DFT results

tetragonal Hf2WSi2 [P4/mbm, No. 127] / DFT (r2SCAN) / Hf 5d orbital occupancy per atom: 3.2 / Hf 5d-band center vs. EF (occupied states): -2.95 eV / W 5d orbital occupancy per atom: 5.1 / W 5d-band center vs. EF (occupied states): -2.30 eV / Si 3p orbital occupancy per atom: 2.9 / Si 3p-band center vs. EF (occupied states): -4.01 eV
monoclinic Ba2SnBiP [P21/m, No. 11] / r²SCAN+rVV10 / Ba 5p orbital occupancy per atom: 6.0 / Ba 5p-band center vs. EF (occupied states): -13.93 eV / Sn 5s orbital occupancy per atom: 1.6 / Sn 5s-band center vs. EF (occupied states): -7.35 eV / Sn 5p orbital occupancy per atom: 2.8 / Bi 6s orbital occupancy per atom: 1.8
rhombohedral AuSn2Te [R-3m, No. 166] / r²SCAN+rVV10 / Au 5d orbital occupancy per atom: 9.6 / Au 5d-band center vs. EF (occupied states): -5.09 eV / Sn 5s orbital occupancy per atom: 1.7 / Sn 5s-band center vs. EF (occupied states): -6.84 eV / Sn 5p orbital occupancy per atom: 2.4 / Sn 5p-band center vs. EF (occupied states): -3.59 eV
BaIrO3 [R-3m] / DFT (r2SCAN) / Ba 5p orbital occupancy per atom: 5.9 / Ba 5p-band center vs. EF (occupied states): -12.45 eV / Ir 5d orbital occupancy per atom: 6.7 / Ir 5d-band center vs. EF (occupied states): -4.23 eV / O 2p orbital occupancy per atom: 5.0 / O 2p-band center vs. EF (occupied states): -4.29 eV
monoclinic Ba6PS2I3 [C2/m, No. 12] / r²SCAN+rVV10 / I 5p orbital occupancy per atom: 5.7 / I 5p-band center vs. EF (occupied states): -5.46 eV
tetragonal Sm2InGe2 [P4/mbm, No. 127] / DFT (r2SCAN) / Ge 4s orbital occupancy per atom: 1.3 / Ge 4s-band center vs. EF (occupied states): -8.79 eV / Ge 4p orbital occupancy per atom: 2.9 / Ge 4p-band center vs. EF (occupied states): -2.86 eV
YCuSnTe3 [P21/m] / r²SCAN+rVV10 / Te 5s orbital occupancy per atom: 1.8 / barycentre of the filled part of the Te 5s band referenced to the valence band edge Ev: -11.22 eV / Te 5p orbital occupancy per atom: 4.6 / barycentre of the filled part of the Te 5p band referenced to the valence band edge Ev: -2.67 eV
orthorhombic potassium zinc phosphate [Pna21, No. 33] / DFT (r2SCAN) / K 3p orbital occupancy per atom: 6.0 / barycentre of the filled part of the K 3p band referenced to the valence band edge Ev: -11.18 eV / Zn 3d orbital occupancy per atom: 9.9 / barycentre of the filled part of the Zn 3d band referenced to the valence band edge Ev: -3.85 eV / P 3p orbital occupancy per atom: 1.1 / barycentre of the filled part of the P 3p band referenced to the valence band edge Ev: -4.79 eV